Computed values

r²SCAN+rVV10 predicts that Ca5Te4S (Immm) has a ΔE_hull of 41 meV atom⁻¹, a cohesion energy of 4.41 eV per atom, a mass density of 4.10 g/cm3 and a spin-orbit-corrected formation energy per atom of -1.990 eV per atom. r2SCAN gives the (10-1) surface of Mg2NbN3 (P21/c) a surface ionisation energy of 4.6 eV.